DFT results

* RbMoF₄ [P2₁/c]: HSE maximum absolute local magnetic moment on Mo (atomic-sphere integration) 1.69 μ_B
* BaNbF₇ [P2₁/m]: r²SCAN cv at 298 K 0.514 kJ/(kg K)